Compound	Symmetry	Functional	Lowest Γ-point optical phonon frequency across both magnetic orders [cm⁻¹]	Zone-center phonon frequency shift due to spin-phonon coupling [cm⁻¹]
LiCrO2	Fd-3m	r²SCAN+U	207	59